DFT results

Compound  Space group  Case  Theory  Remark  Result
C<sub>6</sub>H<sub>6</sub>CdN<sub>4</sub>  No. 2  -  r2SCAN+rVV10  -  elastic stiffness C11 15.0 GPa; elastic stiffness C12 8.6 GPa; elastic stiffness C13 7.5 GPa; elastic stiffness C22 20.1 GPa; elastic stiffness C23 10.3 GPa; elastic stiffness C33 24.3 GPa
BaCu<sub>2</sub>O<sub>2</sub>  No. 141  +1.5% shear strain between [100] and [001]  PET-OMat-S (machine-learned potential)  -  min. optical phonon freq. at Γ (imag. as negative) 41.92 cm⁻¹
KOH  P21/c  -  r²SCAN  without LO-TO splitting  top zone-centre optical mode 3580 cm⁻¹
InScSe<sub>2</sub>  No. 166  -  r2SCAN+rVV10  -  frequency-pressure slope of the highest phonon mode 5.6 cm-1/GPa; mode Grüneisen parameter of the highest-frequency phonon 0.97; lowest mode gamma of vibrations at 50 cm-1 or higher 0.7; K 48 GPa